When MnCr2O4 (F-43m) is calculated with PBEsol, the volume of the unit cell is 584.3 Å³, the number of atoms in the cell is 56 and the volume per atom is 10.43 Å³.